{"formula": "C6H4IN3", "sg": "#14", "xc": "r2SCAN+rVV10", "formation energy from the elements [eV atom⁻¹]": 0.17}
{"formula": "LaZrAsO", "sg": "P4/nmm", "xc": "DFT (r2SCAN)", "La–O nearest-neighbor distance [Å]": 2.42, "Zr–As nearest-neighbor distance [Å]": 2.72}
{"formula": "Ba3Fe2O5Te", "sg": "#123", "xc": "DFT (r2SCAN)", "Fe–O nearest-neighbor distance [Å]": 1.87, "Ba–O nearest-neighbor distance [Å]": 2.70, "Ba–Te nearest-neighbor distance [Å]": 3.53}
{"formula": "RbPuCl5", "sg": "C2/c", "xc": "r2SCAN+U", "cell volume per atom [Å³ per atom]": 34.5}
{"formula": "MnW(PO4)2", "sg": "#11", "xc": "r2SCAN+U", "valence-band separation Ev1 − Ev2 within the VBM spin channel [eV]": 0.05}
{"formula": "GaAlN2", "sg": "#26", "xc": "DFT (r2SCAN)", "explicit (electron-phonon) part of the temperature derivative of the energy gap at 300 K [meV/K]": -0.35, "band gap ZPR at fixed lattice parameters [meV]": -280, "constant-volume vibrational band-gap renormalisation at 300 K [meV]": -335}
{"formula": "Ag5(BF4)2F4", "sg": "#2", "xc": "DFT (r2SCAN)", "formation energy from the elements [eV atom⁻¹]": -2.03}
{"formula": "KAgCdSe2", "sg": "#67", "xc": "r2SCAN+rVV10", "energy spacing of the two uppermost valence bands [eV]": 0.45}
{"formula": "Fe5PtNi6", "sg": "#65", "xc": "PBEsol+DMFT", "maximum long-time d-shell magnetic moment in the paramagnetic phase [μ_B]": 2.344, "largest instantaneous d-shell magnetic moment [μ_B]": 2.645}
{"formula": "ScAuZnGa", "sg": "F-43m", "xc": "DFT (r2SCAN)", "abs. cross section per particle volume (small sphere in water, 400–700 nm) [μm²/μm³]": 16, "abs. cross section per particle volume (small sphere in water, 700–1350 nm) [μm²/μm³]": 3.7}
{"formula": "MnZr2Se4", "sg": "C2/m", "case": "(201) surface, ending in Se over Zr", "xc": "DFT (r2SCAN)", "work function Φ [eV]": 4.40}
{"formula": "Cu2ZrTe2Se", "sg": "#12", "xc": "DFT (r2SCAN)", "calculated electronic band gap [eV]": 0.00}
{"formula": "Rb2LiCuCl6", "sg": "#225", "xc": "DFT (r2SCAN)", "EFG tensor eigenvalue Vzz for Rb [×10²¹ V/m²]": -0.011, "ηQ(Rb)": 0.00, "absolute value of eQV_zz/h at the rubidium nucleus [MHz]": 0.036, "Rb NQR frequency ν_NQR (highest line) [MHz]": 0.018, "EFG tensor eigenvalue Vzz for Li [×10²¹ V/m²]": 0.00, "EFG tensor eigenvalue Vzz for Cu [×10²¹ V/m²]": 0.104}
{"formula": "LiF (100) (Fm-3m)/ErNiSb (100) (F-43m) heterointerface", "xc": "r2SCAN+rVV10 with HSE06 band edges", "remark": "4f levels left out", "valence band offset of LiF with respect to ErNiSb [eV]": -6.79, "conduction band offset of LiF with respect to ErNiSb [eV]": 4.66}
{"formula": "Sr2Pd3Au", "sg": "#166", "xc": "DFT (r2SCAN)", "unscreened Drude ħω_p [eV]": 3.95, "smallest principal Drude plasma energy ħω_p [eV]": 3.58, "lowest plasmon excitation energy [eV]": 7.55, "−Re(ε)/Im(ε) at a wavelength of 633 nm": 0.12, "solar absorptance of an opaque sample [%]": 44, "daylight transmission at 10 nm thickness [%]": 26}
{"formula": "ErAu2/4H-SiC (000-1)", "xc": "DFT (r2SCAN)", "interface energy E_int [J m⁻²]": 1.85}